Calculated properties

1. Cd2SeSO8 (space group Pm): DFT-PBE conventional cell volume 165.3 Å³, number of formula units Z 1
2. SnTiCuS4 (space group Imma): DFT-r2SCAN conventional cell volume 547.1 Å³, number of atoms in the cell 28, volume per atom 19.54 Å³
3. AgScSrSe3 (space group Cmcm): DFT-r2SCAN conventional cell volume 579.5 Å³, number of atoms in the cell 24, volume per atom 24.15 Å³
4. Au2Cs3Br (space group P4/mmm): PET-OMat-S (machine-learned potential) conventional cell volume (Z = 1) 253.0 Å³
5. Nb2Ta2CN3 (space group C2/m): MACE-MPA-0 (machine-learned potential) conventional cell volume 174.6 Å³, number of atoms in the cell 16
6. ZnThSi (space group P-6m2): DFT-PBEsol conventional cell volume (3 atoms) 61.20 Å³, volume per atom 20.40 Å³
7. Zr2TeSe (space group Amm2): PET-OMat-S (machine-learned potential) conventional cell volume (8 atoms) 175.6 Å³, volume per atom 21.95 Å³
8. CrCoNi2S4 (space group P-42m): DFT-r2SCAN (remark: doubtful) conventional cell volume (8 atoms) 139.3 Å³, volume per atom 17.41 Å³
9. SrAs2SeS3 (space group P1): DFT-PBEsol conventional cell volume 184.5 Å³, number of formula units Z 1
10. Sb2GaP2As (space group I4mm): DFT (LDA) conventional cell volume 255.9 Å³, number of formula units Z 2
11. NiPdCo2As2 (space group P-62m): DFT-PBE conventional cell volume 236.5 Å³, number of atoms in the cell 18, volume per atom 13.14 Å³
12. Ca2PI (space group R-3m): PET-OMAD-S (machine-learned potential) conventional cell volume (hexagonal axes, Z = 3) 342.4 Å³
13. wurtzite InSb (space group P6_3mc): DFT-r2SCAN conventional cell volume (4 atoms) 140.9 Å³
14. NbSi3C3Sn (space group Pm): DFT-r2SCAN conventional cell volume (8 atoms) 111.7 Å³
15. Cd5NiLu (space group Cmcm): DFT-r2SCAN conventional cell volume (Z = 4) 580.2 Å³
16. trigonal Te (space group P3121): HSEsol conventional cell volume (3 atoms) 100.5 Å³